DFT results

r2SCAN+rVV10 predicts that Pm-3m Ni3Si(100) on I-4 ZnAl2Se4(001) has a shortest film–substrate distance of 2.28 Å and an interfacial dipole energy of 0.25 eV.
r2SCAN gives monoclinic iron(III) arsenate a theoretical density of 4.30 g/cm^3, a formation energy with respect to competing phases of -26 meV atom⁻¹ and an E_coh per atom of 4.61 eV per atom. Experiment gives it a density of 4.32 g/cm³ (monoclinic, single crystal, specific gravity).
r2SCAN gives Pt interstitial migration in InGaAs2 (space group P-4m2) (ordered zinc-blende, neutral charge state) a 3D migration energy barrier Em of 0.67 eV.
r2SCAN predicts that Ag4ZnIn (space group C2/m) has an Ag–Zn nearest-neighbor distance of 2.66 Å and an Ag–In nearest-neighbor distance of 2.83 Å.
r2SCAN+rVV10 gives C15H18O3 (space group C2) a volume per atom of 8.3 Å³ per atom.
r2SCAN gives Zr2ScN (space group P63/mmc) a theoretical density of 5.426 g/cm^3, a mean nearest-neighbour (NN) spacing of 2.535 Å, a unit-cell parameter a of 3.282 Å, a length of lattice vector c of 15.84 Å and an average nearest-neighbor distance at the 12-coordinate Sc site of 3.283 Å.
r2SCAN+U+rVV10 gives CoBr2·4H2O (space group P21/c) an average on-site plus induced spin moment μs per Co of 3 μB.
r2SCAN gives CaY2Mg6 (space group P6/mmm) a DOS(EF) of 0.82 per eV per atom.
r2SCAN+rVV10 predicts that tetragonal titanium diantimonide (110) grown on monoclinic magnesium metavanadate (001) (remark: this method failed a lab check: work of separation) has a W_sep of 1.21 J m-2.
r2SCAN predicts that CaHfTeO6 (space group P-31c) has a first-order pressure coefficient of the electronic gap of 43.0 meV/GPa, a calculated volume deformation potential of the band gap aV of -3.95 eV, a calculated hydrostatic deformation potential of the lowest direct gap (dE/d ln V) of -3.51 eV and an incompressibility K of 91.9 GPa.
HSE06 gives Hf3Si4C7 (space group R3m) (remark: doubtful) a mh* (harmonic average over directions) of 0.668 m₀.
r2SCAN+rVV10 predicts that orthorhombic platinum monogermanide (011) grown on rhombohedral PdCoO2(01-15) has a W_sep of 2.26 J m-2, a shortest film–substrate distance of 1.88 Å and a contact potential across the interface of 0.60 eV.
OFR2 predicts that Si6CSn4Ge (space group P1) has an average DOS within approximately ±0.4 eV of the Fermi level of 0.081 states/eV per atom.
r2SCAN+rVV10 gives molybdenum(110) on top of niobium nitride (001) a W_sep of 3.30 J m-2, an adhesion work (no more than twice the surface energy of the metal) of 3.30 J m-2, an angle of contact of 91 ° and an interfacial spacing d of 2.07 Å.
r2SCAN+rVV10 gives a-Ge37Te50Se13 (remark: a learned potential made the glass; this method failed its lab check; its conductivities tend to be low) an AF thermal conductivity at 300 K of 0.142 W/mK and a thermal diffusivity α at 300 K of 0.113 mm²/s.
r2SCAN+rVV10 gives ZrSbS4 (space group C2/m) a G of 21.7 GPa, a Young's modulus of 54.0 GPa, a Poisson ratio (ν) of 0.24, a theoretical density of 4.03 g/cm^3, an incompressibility K of 26.2 GPa and a universal anisotropy index (5G_V/GR + KV/KR − 6) of 5.0.